Computed values

- (S₄)(BBr₄)₂ (#2): r2SCAN+D4 cell volume 393.5 Å³, number of atoms in the cell 14
- Ge₃Si (#156): rSCAN cell volume 88.42 Å³, number of formula units Z 1
- Ge₂Sb₂Se₂Te₃ (#8): PBE cell volume (18 atoms) 554.7 Å³
- TiNi₆Si (#123): rMS-RPBEl cell volume (Z = 1) 87.71 Å³
- BaSrAg (#12): r2SCAN cell volume (12 atoms) 519.5 Å³
- fcc Rb: r2SCAN cell volume 381.2 Å³, number of atoms in the cell 4, volume per atom 95.31 Å³
- V₃C (#20): r2SCAN cell volume (16 atoms) 186.1 Å³
- HfTiCoNi (#38): PBEsol cell volume 114.6 Å³, number of formula units Z 2
- BeCdGe2As4 (I-4): r2SCAN cell volume 358.9 Å³, number of formula units Z 2, volume per atom 22.43 Å³
- Sc₃HfZr₂Ni₆ (#12): r2SCAN+rVV10 cell volume (24 atoms) 377.3 Å³
- La₄Co₂ZnCd₂ (#6): r2SCAN cell volume (9 atoms) 223.7 Å³
- TaOBr₂Cl (#12): r2SCAN+rVV10 cell volume 493.6 Å³, number of formula units Z 4
- Eu₂F₅ (#15): r2SCAN cell volume 405.2 Å³, number of formula units Z 4
- Ba2PtAlSi2 (P-6m2): r2SCAN cell volume 160.5 Å³, number of formula units Z 1, volume per atom 26.75 Å³
- BaCaZr2O6 (I-42m): r2SCAN cell volume 279.7 Å³, number of formula units Z 2
- Zr4Zn2O (C2/m): r2SCAN cell volume 245.7 Å³, number of atoms in the cell 14
- o-HfO₂ (#29): PET-MAD-S 1.6 (machine-learned potential) cell volume (12 atoms) 133.7 Å³, volume per atom 11.14 Å³
- ZnBe₄Te₅ (#156): r2SCAN cell volume 238.0 Å³, number of atoms in the cell 10, volume per atom 23.80 Å³
- inverse spinel MgFe₂O₄ (#74): HSE06 cell volume (Z = 4) 292.0 Å³
- AgAlGeSe4 (I-4): r2SCAN cell volume (14 atoms) 356.4 Å³
- BaPdNiGa (#160): LDA cell volume (hexagonal axes) 252.8 Å³, number of atoms in the cell 12
- MgCd₄ZnS₆ (#156): PBEsol cell volume (12 atoms) 280.9 Å³, volume per atom 23.41 Å³
- BaSr (#221): PBEsol cell volume 110.3 Å³, number of atoms in the cell 2, volume per atom 55.17 Å³
- Zr₂Mo₂C₃ (#160): PET-OMAD-S (machine-learned potential) cell volume (hexagonal axes, 21 atoms) 263.5 Å³, volume per atom 12.55 Å³